Simulation summary

r²SCAN predicts that cesium cadmium tin silicide (Cs4Cd2SnSi) (Amm2) has a volume of the conventional unit cell (16 atoms) of 703.7 Å³. HSE predicts that Pd7Al3 intermetallic (C2/m) has a unit cell volume of 288.7 Å³ and a number of formula units Z of 2.